First-principles data

r²SCAN+rVV10 run on Ba3Se4I2(110) surface in C2/c, I-terminated, with Se beneath, from the bulk band edges finished: surface EA = 3.60 eV
r²SCAN+rVV10 run on CuInSiTe4(110) surface in I-4, Te-terminated, with Si beneath, from the bulk band edges finished: surface EA = 4.03 eV
DFT (r2SCAN) run on Na2CN2 in C2/m, (20-1) surface, ending in N over Na, from the bulk band edges finished: surface EA = 0.80 eV
DFT (r2SCAN) run on Ba3Hf2O7(100) surface in I4/mmm, Ba3Hf2O7-terminated, with Ba3Hf2O7 beneath, from the bulk band edges finished: surface EA = 0.41 eV
DFT (r2SCAN) run on LaCuO2(10-11) surface in P63/mmc, terminated by a half-occupied layer of La, with O beneath, from the bulk band edges finished: surface EA = 0.62 eV
DFT (r2SCAN) run on Li4Sr3Si2N6(11-1) surface in C2/m, Li-terminated, with LiSrN beneath, from the bulk band edges finished: surface EA = 0.01 eV
DFT (r2SCAN) run on K4MgW3O12(010) surface in P-1, O-terminated, with K beneath, from the bulk band edges finished: surface EA = 0.80 eV
DFT (r2SCAN) run on thallium(I) arsenate (Tl3AsO4) in P63, (10-10) facet, Tl-terminated, with O and Tl beneath, from the bulk band edges finished: surface EA = 2.65 eV
hybrid DFT (HSE06) run on CaAlF5 in P21/c, (001) surface, ending in F over F and Al, from the bulk band edges finished: surface EA = 0.54 eV
DFT (r2SCAN) run on open-framework silicon (Si24) in Cmcm, (010) facet, Si-terminated, with Si beneath, from the bulk band edges finished: surface EA = 4.04 eV; vs observed: Si (diamond, Fd-3m): surface electron affinity 4.05 eV (300 K)
DFT (r2SCAN) run on chalcopyrite AgAlSe2 in I-42d, (101) surface, ending in Ag over Se, from the bulk band edges finished: surface EA = 4.00 eV
DFT (r2SCAN) run on SrAgSeF(001) surface in P4/nmm, terminated by a half-occupied layer of Ag, with Se beneath, from the bulk band edges finished: surface EA = 3.88 eV